Calculated properties

Formula	Symmetry	Case	Theory	Result
strontium nitride hydride (Sr2NH)	R-3m	+1.2% uniaxial strain along [11-20]	SevenNet-0+D3(BJ) (machine-learned potential)	E_strained − E_unstrained 0.585 meV/atom; stress along the uniaxial loading direction (positive for tension) 0.810 GPa
fluorite cadmium fluoride	-	-0.8% biaxial strain in the (001) plane	PBEsol	E_strained − E_unstrained 1.071 meV/atom; mean in-plane stress (negative in compression) -1.598 GPa
cubic zinc sulfide	-	-2.4% uniaxial strain along [111]	PW91	E_strained − E_unstrained 4.402 meV/atom; stress along the uniaxial loading direction (positive for tension) -2.768 GPa
half-Heusler titanium cobalt antimonide	-	+2.4% biaxial strain in the (001) plane, other dimensions held	rVV10	E_strained − E_unstrained 18.07 meV/atom; mean in-plane stress (negative in compression) 6.884 GPa
zinc-blende CdTe	F-43m	+3% biaxial strain in the (001) plane, other dimensions held	PBEsol	E_strained − E_unstrained 14.64 meV/atom; mean in-plane stress (negative in compression) 2.317 GPa
α-boron suboxide	-	-2% biaxial strain in the (0001) plane	LAK	E_strained − E_unstrained 14.53 meV/atom; mean in-plane stress (negative in compression) -15.81 GPa
MgCo6P4	P-6m2	+2% uniaxial strain along [0001], other dimensions held	PET-OMAD-S (machine-learned potential)	E_strained − E_unstrained 4.220 meV/atom; stress along the uniaxial loading direction (positive for tension) 6.003 GPa
rocksalt lithium iodide	-	+2% uniaxial strain along [001]	PBE+SOC	E_strained − E_unstrained 0.804 meV/atom; stress along the uniaxial loading direction (positive for tension) 0.455 GPa
zincblende gallium arsenide	-	+1.5% biaxial strain in the (001) plane	CHGNet 0.3.0+D3(BJ) (machine-learned potential)	E_strained − E_unstrained 0.940 meV/atom; mean in-plane stress (negative in compression) 0.536 GPa
CaAlSiH	P3m1	-3% biaxial strain in the (0001) plane, other dimensions held	PBEsol	E_strained − E_unstrained 21.14 meV/atom; mean in-plane stress (negative in compression) -7.182 GPa
GeSi3	P3m1	-1% biaxial strain in the (0001) plane	GFN1-xTB (tight binding)	E_strained − E_unstrained 2.592 meV/atom; mean in-plane stress (negative in compression) -1.845 GPa
VRh2Sn	I4/mmm	+0.5% biaxial strain in the (001) plane	PET-OMat-S (machine-learned potential)	E_strained − E_unstrained 0.665 meV/atom; mean in-plane stress (negative in compression) 1.328 GPa
carbon (C)	R-3m	-3% biaxial strain in the (0001) plane, other dimensions held	LDA	E_strained − E_unstrained 67.67 meV/atom; mean in-plane stress (negative in compression) -43.60 GPa
Hf2Ge	I4/mcm	-2.4% biaxial strain in the (001) plane	BLYP	E_strained − E_unstrained 19.12 meV/atom; mean in-plane stress (negative in compression) -6.159 GPa
AlB2N2P	P3m1	-2% biaxial strain in the (0001) plane	r2SCAN	E_strained − E_unstrained 12.24 meV/atom; mean in-plane stress (negative in compression) -10.22 GPa
fluorite-type titanium hydride	-	-3% biaxial strain in the (001) plane	MACE-MPA-0 (machine-learned potential)	E_strained − E_unstrained 8.214 meV/atom; mean in-plane stress (negative in compression) -6.356 GPa